Simulation summary

formula; space group; method; result
δ-MoN; P63mc, No. 186; PET-MAD-S 1.6 (machine-learned potential); "conventional cell volume 161.0 Å³; number of atoms in the cell 16"
tetragonal Zr2SnHfO8; I-42m, No. 121; GGA-PBE; "conventional cell volume 279.1 Å³; number of formula units Z 2; volume per atom 11.63 Å³"
orthorhombic Ag5CuSn2; Pmm2, No. 25; GGA-PBE; conventional cell volume (8 atoms) 149.5 Å³
monoclinic Rh4As4SeS3; Cm, No. 8; MACE-MPA-0+D3(BJ) (machine-learned potential); "conventional cell volume 411.1 Å³; number of formula units Z 2"
rhombohedral ordered GaP0.5As0.5; R-3m, No. 166; GFN1-xTB (tight binding); conventional cell volume (hexagonal axes, 24 atoms) 585.7 Å³
tetragonal Sc4Au3Cu; P4/mmm, No. 123; r²SCAN; "conventional cell volume 150.7 Å³; number of formula units Z 1; volume per atom 18.84 Å³"
tetragonal VCu3; P4/mmm, No. 123; vdW-DF3-opt2; "conventional cell volume 47.43 Å³; number of formula units Z 1; volume per atom 11.86 Å³"
ScVC2; P63/mmc; GGA-PBE; "conventional cell volume 85.76 Å³; number of atoms in the cell 8"